SrSbH (R3m, #160) by WC → cell volume V (hexagonal axes, 9 atoms) 226.6 Å³, volume per atom 25.18 Å³
CaCu2SiS4 (I-42m) by DFT (PBEsol) → cell volume V (Z = 2) 306.2 Å³
Ti2CaO4 (Cmcm, #63) by HSE06 hybrid DFT → cell volume V (28 atoms) 306.3 Å³
La2AgF8 (C2/m) by HSE12 → cell volume V 376.1 Å³, number of formula units Z 2
WAgF8 (Pm, #6) by r²SCAN+U → cell volume V 146.1 Å³, number of formula units Z 1, volume per atom 14.61 Å³
AlZnFe3Ca (P2/m, #10) by r2SCAN meta-GGA → cell volume V (6 atoms) 97.28 Å³
In4Sb2S9 (P-3c1, #165) by r²SCAN+rVV10 → cell volume V 696.0 Å³, number of atoms in the cell 30
Hg2Zn3MgO6 (Pm, #6) by HSE06 hybrid DFT → cell volume V (Z = 1) 144.7 Å³, volume per atom 12.06 Å³
Ti2SSe3 (P3m1) by DFT-LDA → cell volume V 115.3 Å³, number of formula units Z 1, volume per atom 19.22 Å³
PdNa2Se2 (Cmc2_1, #36) by r2SCAN meta-GGA → cell volume V 449.6 Å³, number of formula units Z 4
B2 AgMg (Pm-3m, #221) by PET-MAD-S 1.6 (machine-learned potential) → cell volume V 35.94 Å³, number of formula units Z 1
In2ZnLa3 (P4/mmm, #123) by PET-MAD-S 1.6 (machine-learned potential) → cell volume V (6 atoms) 172.7 Å³
NiCo2Fe2 (I4mm, #107) by EAM (force field) → cell volume V (Z = 2) 113.4 Å³
AlKSeTe (I2_12_12_1, #24) by r2SCAN meta-GGA → cell volume V (16 atoms) 523.1 Å³
HfZrCl4F4 (P2) by SevenNet-l3i5+D3(BJ) (machine-learned potential) → cell volume V 223.3 Å³, number of atoms in the cell 10
ScB5P6 (Amm2, #38) by PBE+D3(BJ) → cell volume V 370.9 Å³, number of formula units Z 2
ilmenite-type ZnGeO3 (R-3, #148) by r2SCAN meta-GGA → cell volume V (hexagonal axes) 297.0 Å³, number of atoms in the cell 30, volume per atom 9.900 Å³
VCsOBr3Cl (P1, #1) by DFT (PBEsol) → cell volume V (Z = 1) 209.6 Å³
ZrGeO4 (P4/nbm, #125) by PET-OMAD-S (machine-learned potential) → cell volume V 123.1 Å³, number of atoms in the cell 12, volume per atom 10.26 Å³
AlTcHf2 (Fm-3m, #225) by r2SCAN meta-GGA → cell volume V 286.6 Å³, number of atoms in the cell 16
Mn2NiO5 (P-1, #2) by DFT (PBE) → cell volume V 153.1 Å³, number of formula units Z 2
YGa2B3N6 (P3m1, #156) by PET-MAD-S 1.6 (machine-learned potential) → cell volume V 113.9 Å³, number of formula units Z 1
PbAuLaSr (F-43m, #216) by r²SCAN+rVV10 → cell volume V (16 atoms) 476.6 Å³
NbGaSr2O6 (Fm-3m, #225) by r2SCAN meta-GGA → cell volume V 491.6 Å³, number of atoms in the cell 40, volume per atom 12.29 Å³
2H-NbSe2 (P6_3/mmc, #194) by r²SCAN+D3(BJ) → cell volume V 130.1 Å³, number of formula units Z 2
Zn2ScSbO6 (Fm-3m, #225) by DFT (PBE) → cell volume V 507.9 Å³, number of atoms in the cell 40
PbP2Te4 (R-3m, #166) by rVV10 → cell volume V (hexagonal axes) 615.2 Å³, number of formula units Z 3, volume per atom 29.29 Å³
Mg6STe5 (C2/m) by r2SCAN meta-GGA → cell volume V 594.5 Å³, number of atoms in the cell 24
GeSi3O8 (C2) by SevenNet-0+D3(BJ) (machine-learned potential) → cell volume V 335.9 Å³, number of formula units Z 2
Cu4YLi (F-43m, #216) by MACE-MPA-0 (machine-learned potential) → cell volume V (Z = 4) 374.3 Å³
Ga4PAs2Sb (Amm2) by r²SCAN+D3(BJ)-ATM → cell volume V 373.2 Å³, number of formula units Z 2
Zn3MnN (P4/mmm, #123) by DFT (PBEsol) → cell volume V 63.59 Å³, number of atoms in the cell 5